Compound  Symmetry  Functional  Unit cell volume (Z = 4) [Å³]
ZrNi2Al  Fm-3m  r2SCAN meta-GGA  225.2